KNaFe2Br8 [P-3] by r2SCAN+U+rVV10 => mean atomic spin moment of iron including its induced spin density 5 μB